Simulation summary

| compound | space group | system | method | strain component in the direction normal to (0001) [%] |
|---|---|---|---|---|
| Mo2CrMn3 | R-3m | +0.5% biaxial strain in the (0001) plane | r2SCAN | -0.490 |
| NiAs-type AlAs | P63/mmc | -1% biaxial strain in the (0001) plane | r2SCAN | 0.886 |
| hexagonal Sb2Te | P-3m1 | +1% biaxial strain in the (0001) plane | r2SCAN+D3(BJ) | -1.323 |
| ordered Cd0.5Zn0.5Se0.5Te0.5 | P3m1, No. 156 | -3% isotropic strain within the (0001) plane | HSE06 | 2.016 |
| Mg2ZnO3 | P-6m2, No. 187 | +2% isotropic strain within the (0001) plane | r2SCAN | -1.491 |
| Zr5CdPb3 | P63/mcm, No. 193 | -1% isotropic strain within the (0001) plane | r2SCAN | 0.575 |
| Ge3Sn8C | P3m1, No. 156 | +1.5% isotropic strain within the (0001) plane | r2SCAN | -0.721 |
| Hf2GeN | P63/mmc | +2.4% biaxial strain in the (0001) plane | r2SCAN | -2.364 |